First-principles data

At the r2SCAN level, Hf1 Sc3 Zn8 [P3m1, #156] shows an elastic stiffness constant C$_{11}$ of 184 GPa, an elastic stiffness constant C$_{12}$ of 56.6 GPa, an elastic stiffness constant C$_{13}$ of 54.4 GPa, an elastic stiffness constant C$_{33}$ of 181 GPa, an elastic stiffness constant C$_{44}$ of 63.1 GPa and an elastic stiffness constant C$_{14}$ of -0.9 GPa.